compound	symmetry	system	functional	remark	result
V2CS	R-3m	-	r2SCAN	-	V–C nearest-neighbor distance 2.06 Å; V–S nearest-neighbor distance 2.51 Å
W2Nb	Cmcm	under biaxial strain of -1.2% in the (100) plane	r2SCAN	-	longest center-to-vertex distance in the Nb coordination polyhedron 2.799 Å; lattice strain perpendicular to the (100) planes 0.928 %
Zr2FePdBi2	I-42d	holes	r²SCAN + spin-orbit coupling	The undoped crystal's own electrons and holes change the coefficient by 10 μV/K or more up to 10¹⁸ per cm³ at 600 K and up to 10¹⁹ at 900 K, and the second set's often at heavier doping and lower temperature too. Those values, of which some even have their sign reversed, hang on the gap, and on giving electrons and holes the same relaxation time. HSE06 gives these bands a gap of 1.00 eV	thermopower S with 1e+18 carriers/cm³ at 900 K -32 μV K⁻¹; thermopower S with 1e+19 carriers/cm³ at 900 K 327 μV K⁻¹; thermopower S with 1e+20 carriers/cm³ at 900 K 427 μV K⁻¹; thermopower S with 1e+21 carriers/cm³ at 900 K 237 μV K⁻¹
Y2IrNi3	R-3m	-	PBEsol	-	mean atomic volume 15 Å³ per atom